Calculated properties

NaBF4 [I4_1/a, No. 88] by DFT-r2SCAN -> volume of the conventional unit cell 256.3 Å³, number of atoms in the cell 24